Simulation summary

Calculations on MgB4O7 [Cmcm] with r2SCAN yield a shear modulus of 138 GPa, a Young's modulus (Y) of 342 GPa, a Poisson ratio (ν) of 0.24, a calculated density of 3.29 g/cc, an incompressibility K of 220 GPa and an AU of 0.16.

Calculations on Cs2AgVTe4 [Fddd, no. 70] with r²SCAN+rVV10 yield a shear modulus of 4.2 GPa and a Young's modulus (Y) of 11.6 GPa.

Calculations on FeCoNi2 [P4/mmm] with r2SCAN yield a shear modulus of 87.5 GPa, a Young's modulus (Y) of 230 GPa, a Poisson ratio (ν) of 0.32, a calculated density of 8.87 g/cc, an incompressibility K of 210 GPa and an AU of 4.2.

With r²SCAN+rVV10, we obtain for LaBiSb [Cmce, no. 64] a shear modulus of 28 GPa and a Young's modulus (Y) of 73 GPa.

Calculations on Gd16Ir4In4O [F-43m, no. 216] with r2SCAN yield a shear modulus of 30.7 GPa, a Young's modulus (Y) of 80.3 GPa, a Poisson ratio (ν) of 0.31, a calculated density of 9.65 g/cc, an incompressibility K of 68.8 GPa and an AU of 0.01.

Experimentally, Er3Al5O12 (Ia-3d) has a density of 6.4 g/cm³ (garnet, from lattice constants). Calculations on erbium aluminum garnet (Er3Al5O12) with r2SCAN yield a shear modulus of 117 GPa, a Young's modulus (Y) of 293 GPa, a Poisson ratio (ν) of 0.25, a calculated density of 6.48 g/cc, an incompressibility K of 194 GPa and an AU of 0.00.

Calculations on In2SiS3 [P-1] with r²SCAN+rVV10 yield a shear modulus of 8.8 GPa, a Young's modulus (Y) of 22.7 GPa, a Poisson ratio (ν) of 0.30, a calculated density of 3.91 g/cc, an incompressibility K of 18.0 GPa and an AU of 3.5.

Calculations on Ta6Si5 [Ibam, no. 72] with r2SCAN yield a shear modulus of 118 GPa and a Young's modulus (Y) of 300 GPa.

With r²SCAN+D4, we obtain for 1T-titanium diselenide a shear modulus of 23 GPa and a Young's modulus (Y) of 56 GPa.

Measurements on AlOCl (Pmmn) find a density of 2.6 g/cm³ (powder, X-ray density, X-ray diffraction). With r²SCAN+rVV10, we obtain for aluminum oxychloride [Pmmn, no. 59] a shear modulus of 38.5 GPa, a Young's modulus (Y) of 93.3 GPa, a Poisson ratio (ν) of 0.21, a calculated density of 2.95 g/cc, an incompressibility K of 33.0 GPa and an AU of 6.9.

Calculations on SmRhIn [P-62m] with r2SCAN yield a shear modulus of 32.9 GPa, a Young's modulus (Y) of 89.1 GPa, a Poisson ratio (ν) of 0.36, a calculated density of 9.35 g/cc, an incompressibility K of 103 GPa and an AU of 0.40.

Calculations on HfSnO4 [I4_1md, no. 109] with r2SCAN yield a shear modulus of 101 GPa, a Young's modulus (Y) of 262 GPa, a Poisson ratio (ν) of 0.30, a calculated density of 8.09 g/cc, an incompressibility K of 213 GPa and an AU of 1.6.

Calculations on Y4N3S [P63/mmc] with r2SCAN yield a shear modulus of 100 GPa, a Young's modulus (Y) of 244 GPa, a Poisson ratio (ν) of 0.22, a calculated density of 5.50 g/cc, an incompressibility K of 143 GPa and an AU of 0.00.

With r2SCAN, we obtain for Ag3Zn3Ga2 [C2/m, no. 12] a shear modulus of 20.1 GPa, a Young's modulus (Y) of 55.7 GPa, a Poisson ratio (ν) of 0.39, a calculated density of 8.47 g/cc, an incompressibility K of 76.3 GPa and an AU of 5.9.

With r2SCAN, we obtain for Mn4InGaC2 [P-6m2, no. 187] a shear modulus of 88.1 GPa, a Young's modulus (Y) of 220 GPa, a Poisson ratio (ν) of 0.25, a calculated density of 7.34 g/cc, an incompressibility K of 147 GPa and an AU of 0.02.

Calculations on C12H26Cl2N2O4Pd [P-1] with r²SCAN+rVV10 yield a shear modulus of 8.7 GPa, a Young's modulus (Y) of 22.3 GPa, a Poisson ratio (ν) of 0.27, a calculated density of 1.90 g/cc, an incompressibility K of 15.9 GPa and an AU of 0.93.